DFT results

Compound & Symmetry & Method & Remark & Bulk over shear modulus & Longitudinal sound speed [km/s] & Transverse sound speed [km/s] & Mean sound speed [km/s] & Debye temperature [K] & Minimum lattice thermal conductivity [W/(m K)] \\
\hline
La2Au3ZnSi4 & P-4m2 & r2SCAN & metallic, and in good metals electrons carry most of the heat & 2.57 & 4.33 & 2.19 & 2.46 & 272 & 0.67 \\
Na$_2$VOF$_4$ & C2/c & r2SCAN+U & - & 2.37 & 4.83 & 2.51 & 2.81 & 356 & 1.0 \\
Pd$_4$Ag & R-3m & r2SCAN & metallic, and in good metals electrons carry most of the heat & 3.26 & 4.50 & 2.10 & 2.36 & 283 & 0.78 \\
V$_7$P$_4$ & C2/m & r2SCAN & metallic, and in good metals electrons carry most of the heat & 1.70 & 8.12 & 4.66 & 5.18 & 662 & 1.8 \\
Ca$_3$Pt$_2$ & R-3 & r2SCAN & metallic, and in good metals electrons carry most of the heat & 2.19 & 3.50 & 1.87 & 2.09 & 212 & 0.47 \\
Zr$_2$CuAl$_2$ & C2/m & r2SCAN & metallic, and in good metals electrons carry most of the heat & 1.74 & 6.20 & 3.54 & 3.93 & 446 & 1.1 \\
Mg$_4$FeRh$_5$ & P4/mmm & r2SCAN & metallic, and in good metals electrons carry most of the heat & 1.90 & 5.59 & 3.11 & 3.46 & 423 & 1.1 \\
Y$_3$ZnAl$_3$Ge$_2$ & P-62m & r2SCAN & metallic, and in good metals electrons carry most of the heat & 1.65 & 5.49 & 3.18 & 3.53 & 387 & 0.89 \\